PET-MAD (a learned potential that was trained on r2SCAN), at its own relaxed structure and not DFT's gives orthorhombic PdS2 a unit-cell volume of 241.9 Å³ and a number of formula units Z of 4.
PBEsol gives tetragonal Ba2Pt2Pd2P3 (I-4m2, no. 119) a unit-cell volume of 353.9 Å³ and a number of formula units Z of 2.